Computed values

| formula | space group | theory | r2SCAN superconducting transition temperature from isotropic Eliashberg theory including any spin-orbit correction [K] |
|---|---|---|---|
| C3N2NbTi4 | I4/mmm | isotropic Eliashberg theory in r²SCAN | 7.9 |
| La2Rh4Zn3 | Cmce | isotropic Eliashberg theory in r²SCAN | 0.2 |